Simulation summary

Task: estimate the r²SCAN result for V₂Pd₃Pt (Pmm2).
Answer: net magnetic moment 0.00 μB per atom